Calculated properties

Compound & Symmetry & Theory & Empirically estimated Vickers hardness [GPa] & Isotropic aggregate V$_P$ [km s⁻¹] & v$_t$ (polycrystal) [km s⁻¹] & Elastic Debye temperature θ$_D$ [K] \\
\hline
Al3 As1 Ga1 P2 Sb1 & Cm, #8 & GGA-PBEsol & 5.983 & 5.808 & 3.272 & 381.3 \\